First-principles data

At the r2SCAN+rVV10 level, amorphous SiMgON (33.5 at.% Si, 3.7 at.% Mg, 47.1 at.% O and 15.7 at.% N) (remark: a learned potential made the glass) shows a harmonic phonon specific heat at 100 K of 0.237 kJ/(kg K), a harmonic phonon specific heat at 150 K of 0.392 kJ/(kg K), a harmonic phonon specific heat at 200 K of 0.525 kJ/(kg K), a harmonic phonon specific heat at 250 K of 0.639 kJ/(kg K), a harmonic phonon specific heat at room temperature of 0.734 kJ/(kg K) and a harmonic phonon specific heat at 400 K of 0.878 kJ/(kg K).
According to MACE-MPA-0 (machine-learned potential), PbSn4Se5 in R-3m has a B0 of 47 GPa.
According to r2SCAN+rVV10 with HSE06 band edges, the cubic AlP(110)/cubic CaTe(100) heterointerface has a band offset VBM(AlP) − VBM(CaTe) of -0.630 eV and a band offset CBM(AlP) − CBM(CaTe) of -0.389 eV.
At the HSE06 hybrid DFT level, Cs2MgVF6 in No. 225 shows a size of the largest magnetic moment inside any vanadium atomic sphere of 2.35 μ_B.
At the r2SCAN meta-GGA level, LiCu2BP2O8(OH)2 in No. 15 shows a shortest H–O bond length of 0.97 Å, a shortest B–O bond length of 1.47 Å, a shortest P–O bond length of 1.53 Å, a shortest Cu–O bond length of 1.94 Å and a shortest Li–O bond length of 2.06 Å.
At the HSE06 hybrid DFT level, Cd2CoNpO6 in No. 14 shows a size of the largest magnetic moment inside any cobalt atomic sphere of 2.59 μ_B and a size of the largest magnetic moment inside any neptunium atomic sphere of 1.15 μ_B.
At the r2SCAN meta-GGA level, RuO(PO4) in No. 15 (at 300 K) shows a median heat-carrier MFP of 37 nm, a median group velocity vg of the heat carriers of 3.7 km/s and a thermal-conductivity-weighted median phonon lifetime of 8.3 ps.
According to r2SCAN meta-GGA, BaRu4Si4 in No. 86 has an electric field gradient (EFG) Vzz at barium nuclei of 15.2 ×10²¹ V/m², a ηQ(Ba) of 0.00, an absolute value of eQV_zz/h at the barium nucleus of 86.6 MHz, a highest NQR transition frequency for Ba of 43.3 MHz, an electric field gradient (EFG) Vzz at ruthenium nuclei of 2.37 ×10²¹ V/m² and a ηQ(Ru) of 0.88.
According to HSE06 hybrid DFT, the (100) surface of Ag2HgSiTe2Se2 in C2 (ending in Ag over Te, from the bulk band edges) has an E_vac − E_CBM of 4.18 eV.
At the r2SCAN+rVV10 level, KLaCuTe4 in P4/nmm shows a total magnetic moment per atom of 0.00 μ_B/atom.
At the r2SCAN+U level, KNaMoF6 in No. 163 shows a net magnetization of 0.15 T.
At the DFT (PBEsol) level, Hf3Pt in No. 223 shows a lowest Γ-point phonon frequency excluding acoustic modes (imaginary reported as negative) of 75.88 cm-1.